Calculated properties

Al₃GaN₂AsP (Cm, monoclinic) by DFT (PBEsol) => conventional cell volume 245.6 Å³, number of formula units Z 2, volume per atom 15.35 Å³